Calculated properties

NbAl$_{3}$Ca$_{3}$Si$_{2}$O$_{14}$ (P321), 300 K by r²SCAN => phonon frequency below which 50% of the heat is carried for a grain size of 100 nm 130 cm-1, phonon frequency below which 90% of the heat is carried for a grain size of 100 nm 479 cm-1
calcium nitride Ca$_{3}$N$_{2}$ (P$\bar{3}$m1) by SOGGA (remark: without LO-TO splitting) => highest-frequency Γ mode without LO–TO splitting 408 cm-1
cobalt tin telluride Co$_{2}$Sn$_{3}$Te$_{3}$ (R$\bar{3}$), (11$\bar{2}$0) facet, outermost layer Te, subsurface Sn$_{3}$Te$_{2}$ and, on the other side, outermost layer 2 Sn, subsurface 2 Te by r²SCAN => mean surface energy γ 0.90 J m-2, mean surface stress (f$_{xx}$ + f$_{yy}$)/2 (tension positive) 0.1 N/m
Mg$_{3}$TeO$_{6}$ (R$\bar{3}$) by r²SCAN => u$_{rms}$,∥c(Mg, 298 K) 0.073 Å, root mean square atomic displacement (Mg, ⊥ c, 298 K) 0.072 Å, u$_{rms}$,∥c(Te, 298 K) 0.052 Å, root mean square atomic displacement (Te, ⊥ c, 298 K) 0.052 Å, u$_{rms}$,∥c(O, 298 K) 0.074 Å, root mean square atomic displacement (O, ⊥ c, 298 K) 0.074 Å
tantalum oxide Ta$_{2}$O$_{5}$ (Pmmn), biaxially strained by +1.6% in the (100) plane, cell otherwise fixed by DD-r2SCANH => calculated E$_{g}$ 4.8 eV [measured: unstrained Ta2O5 (phase not stated): band gap = 4.0 eV]
Ni$_{2}$La$_{3}$B$_{2}$N$_{3}$ (I4/mmm) by r²SCAN => u$_{rms}$,∥c(La, 298 K) 0.069 Å, root mean square atomic displacement (La, ⊥ c, 298 K) 0.067 Å, u$_{rms}$,∥c(Ni, 298 K) 0.068 Å, root mean square atomic displacement (Ni, ⊥ c, 298 K) 0.073 Å, u$_{rms}$,∥c(B, 298 K) 0.074 Å, root mean square atomic displacement (B, ⊥ c, 298 K) 0.078 Å
scandium nickel silicide Sc$_{2}$NiSi (P2$_{1}$/m) by r²SCAN => ρλ along the worst axis 192 ×10⁻¹⁶ Ω m²
RbNa2Te2 (P21/m) by r2SCAN+rVV10 => Rb 4p electron count per atom (filled states) 6.0, mean energy of the filled rubidium 4p states measured from the Fermi level -12.60 eV, Te 5s electron count per atom (filled states) 1.8, mean energy of the filled tellurium 5s states measured from the Fermi level -10.95 eV, Te 5p electron count per atom (filled states) 5.0, mean energy of the filled tellurium 5p states measured from the Fermi level -2.44 eV
MgTeO4 (P21/c), (011) surface by HSE06, as a correction to r2SCAN+rVV10 => surface HSE06 ionisation potential (IP) 9.18 eV, HSE06 electron affinity of the most stable surface 5.57 eV
amorphous Ca$_{70}$La$_{30}$ alloy by r²SCAN (remark: a learned potential made the glass; some cells are partly ordered; this method failed its lab check) => total thermal conductivity at 600 K 9.27 W/(m·K)
ζ′-SnAu$_{5}$ by OFR2 => DOS near E$_{F}$ (about ±0.2 eV) 0.282 states/eV per atom
barium aluminum sulfide BaAl$_{4}$S$_{7}$ (Pmn2$_{1}$), S-site N, on the 4b lattice site at 0.25, 0.17, 0.03 by r2SCAN with HSE06 band edges (remark: further charges may be stable) => zero-phonon transition energy for electron capture by the q = 0 defect 3.18 eV, relaxation energy for electron capture in charge state 0 0.79 eV, average phonon energy for electron capture in charge state 0 51 meV, lower-bound Huang-Rhys factor for capture of an electron by the defect with charge 0 15.6, classical electron capture barrier ΔE$_{b}$ (initial charge 0) 1.80 eV, peak emission energy E$_{em}$ for electron capture at charge 0 (if radiative) 2.39 eV
intermetallic YCo$_{4}$Ga$_{8}$ (I4/mmm) by r²SCAN => plasma frequency 2.60 eV, √⟨v_F²⟩ 2.90 ×10⁵ m/s, resistivity–mean free path product (ρλ) 22.6 ×10⁻¹⁶ Ω m², lowest plasma frequency ω$_{p}$ 2.40 eV, maximum plasma frequency 2.69 eV, ρλ along the most favorable axis 21.5 ×10⁻¹⁶ Ω m²
BaYAgSe3 (Cmcm), Zr on Y's site by r2SCAN+rVV10 with HSE06 band edges (remark: further charges may be stable) => ε(+1/0) − E$_{v}$ 1.42 eV, E$_{c}$ − ε(+1/0) 0.66 eV
Sc7CBr12 (R3), (13-41) surface, ending in 3 Br (out of CBr12) over Sc, 3 Sc, CBr9 (out of CBr12) and 3 Sc, from the bulk band edges by r2SCAN+rVV10 => surface IP 3.8 eV
thallium vanadium chloride TlVCl$_{6}$ (R$\bar{3}$) by r2SCAN+rVV10 => calculated E$_{g}$ 0.9 eV